As2 O5 [C2/c] was studied in DFT-HSE06, where its formation energy equals -1.04 eV/atom. When As2 O5 (P212121) is measured, the formation enthalpy is -217.9 kcal/mol (291 K). Within r2SCAN+rVV10, Bi1 Hf4 Ni4 Sb3 [P2_1/m] is found to have a formation energy of -0.43 eV/atom. Ca1 F5 Ti1 [C2/c] was studied in SevenNet-0 (machine-learned potential), where its formation energy equals -3.55 eV/atom. C3H9N9O2 [P2_1] was studied in r2SCAN+rVV10, where its formation energy equals -0.14 eV/atom. Within SOGGA, Co3Ag2 [P3m1] (remark: doubtful: it includes the strain energy of another functional's geometry) is found to have a formation energy of 0.29 eV/atom. Br3 Cl2 Fr6 [C2/m] was studied in r2SCAN+rVV10, where its formation energy equals -1.84 eV/atom. Within r2SCAN+U, LuCr4Cm3O12 [Pm] is found to have a formation energy of -3.09 eV/atom. Within DFT-HSE06, LaZnPO [R-3m] is found to have a formation energy of -2.01 eV/atom. Within DFT-r2SCAN, Ba1 F6 Zr1 [R-3] is found to have a formation energy of -4.14 eV/atom. Ni1 P3 Sn2 [Cm] was studied in DFT-r2SCAN, where its formation energy equals -0.13 eV/atom. Within SCAN, Hg3 S4 Tl2 [C2/c] is found to have a formation energy of -0.28 eV/atom. A random mixed crystal of Ti0.519Hf0.481Se2 [P-3m1] was studied in r2SCAN+rVV10, where its formation energy equals -1.41 eV/atom. Pd8 Ti1 V2 [C2/m] was studied in DFT-r2SCAN, where its formation energy equals -0.38 eV/atom. AgIn23Sb8S48 [Pm] was studied in HSEsol, where its formation energy equals -0.52 eV/atom. Within DFT-r2SCAN, Ga2 Mg1 Zn10 [Fmmm] is found to have a formation energy of 0.05 eV/atom. Cl6 Hg1 K1 Pa1 [P-31c] was studied in r2SCAN+rVV10, where its formation energy equals -1.91 eV/atom. Ag1 F6 Ho1 Rb2 [P4/mcc] was studied in DFT-PBEsol, where its formation energy equals -2.86 eV/atom. Within DFT-r2SCAN, Cr4 Ga1 Ge1 N2 [P-6m2] is found to have a formation energy of -0.41 eV/atom. BaSnF4 [Cmcm] was studied in DFT-r2SCAN, where its formation energy equals -3.25 eV/atom. Co1 Ge1 La1 N1 [P4/nmm] was studied in DFT-r2SCAN, where its formation energy equals -0.86 eV/atom. CaZnPt2O6 [Cmmm] was studied in DFT-r2SCAN, where its formation energy equals -1.35 eV/atom. Within DFT-PBEsol, Al4 Fe1 Ti3 [P4/mmm] is found to have a formation energy of -0.40 eV/atom. Ce1 Tl1 Zn1 [P6_3/mmc] was studied in DFT-r2SCAN, where its formation energy equals -0.39 eV/atom. Fe2 Ni1 Pt1 [I-4m2] was studied in DFT-r2SCAN, where its formation energy equals -0.20 eV/atom.